DFT results

## Ruddlesden-Popper Sr2TiO4 (I4/mmm)
PET-OMat, on slabs that it relaxed and DFT didn't results
average surface energy of the equilibrium crystal shape from slabs relaxed only with a machine-learning potential: 0.74 J m⁻²
fraction of the equilibrium crystal shape covered by its dominant {hkl} family, from slabs relaxed only with a machine-learning potential: 44 %
flatness of the equilibrium crystal shape from slabs relaxed only with a machine-learned interatomic potential: 1.17
elongation ratio of the Wulff construction (ML-potential-relaxed slabs, no DFT relaxation): 1
ECS sphericity from surface slabs optimised with an ML potential alone: 0.86